{"compound": "AgCaSi3", "space_group": "I4mm", "method": "r²SCAN", "ρph(300 K) in the ab plane [μΩ cm]": 21.91, "phonon contribution to the c-axis resistivity at 300 K [μΩ cm]": 104.9, "EPC constant λ": 0.784, "average distance an electron travels between collisions at 300 K [nm]": 6.434}
{"compound": "Ga2ZnPd2Y", "space_group": "P-3m1", "method": "r²SCAN", "ρph(300 K) in the ab plane [μΩ cm]": 21.34, "phonon contribution to the c-axis resistivity at 300 K [μΩ cm]": 41.41, "EPC constant λ": 0.639, "average distance an electron travels between collisions at 300 K [nm]": 5.233}
{"compound": "Zn2RuY3", "space_group": "P4/mmm", "method": "r²SCAN", "ρph(300 K) in the ab plane [μΩ cm]": 32.22, "phonon contribution to the c-axis resistivity at 300 K [μΩ cm]": 33.48, "EPC constant λ": 0.622, "average distance an electron travels between collisions at 300 K [nm]": 4.258}
{"compound": "AlPdSrBa", "space_group": "R3m", "method": "r²SCAN", "ρph(300 K) in the ab plane [μΩ cm]": 56.00, "phonon contribution to the c-axis resistivity at 300 K [μΩ cm]": 160.6, "EPC constant λ": 0.543, "average distance an electron travels between collisions at 300 K [nm]": 3.065}